Computed values

Q: What does OFR2 give for ordered Zr0.5Ti0.5N (R-3m, no. 166)?
A: The density of states within about 0.2 eV of the Fermi level is 0.397 states/eV per atom, the mean Fermi velocity is 6.664 10⁵ m/s and the energy relative to the P-6m2 structure is -83.64 meV/atom.

Q: What does r²SCAN+rVV10 give for GeSi2P4 (P-42m, no. 111)?
A: The computed band gap is 0.00 eV.

Task: estimate the r²SCAN+rVV10 shifted to the HSE06 gap result for C3H2F3N (P2_12_12_1, no. 19).
Answer: refractive index at long wavelengths 1.48, electronic permittivity 2.20, refractive index at 589 nm 1.49, birefringence at long wavelengths 0.141, birefringence at 589 nm 0.148 and Abbe number 65

Task: estimate the r²SCAN+rVV10 result for Co2Pt (Cmcm, no. 63) (under uniaxial strain of -3.6% in the [100] direction).
Answer: volume 12.2 Å³ per atom

Q: What does r²SCAN shifted to the HSE06 gap give for Ba2TaO5 (Pnma, no. 62)?
A: The refractive index at long wavelengths is 2.13, the electronic permittivity is 4.55, the refractive index at 589 nm is 2.42, the birefringence at long wavelengths is 0.301, the birefringence at 589 nm is 0.605 and the onset of direct absorption at 1 per μm is 2.34 eV.

Task: estimate the r²SCAN with HSE06 band edges result for V vacancy in tetragonal scheelite BiVO4 (I41/a) (in the growth that favours it most).
Answer: formation energy with Fermi level at valence band top (charge +1) 3.93 eV, formation energy with Fermi level at valence band top (charge 0) 5.26 eV, formation energy with Fermi level at valence band top (charge -1) 6.52 eV, formation energy with Fermi level at valence band top (charge -2) 8.33 eV, formation energy with Fermi level at valence band top (charge -3) 9.97 eV and formation energy with Fermi level at valence band top (charge -5) 12.42 eV

Q: What does r²SCAN give for KMoOsO6 (P312, no. 149) (remark: doubtful: two programs disagree under PBEsol)?
A: The mean distance to the nearest neighbour is 2.024 Å, the lattice constant c is 5.845 Å and the mean distance from the Mo site to its 6 nearest neighbours is 1.929 Å.

Q: What does GFN1-xTB (tight binding) give for a neutral Ge-on-Si antisite (Ge_Si) (site 2 of 2) in SnSi3C2Ge2 (Fmm2, no. 42) (32-atom simulation cell) (remark: doubtful: it relaxed to a cell whose proportions differ from the given one's by over 8%)?
A: The density of states within about 0.4 eV of the Fermi level is 0.161 states/eV per atom.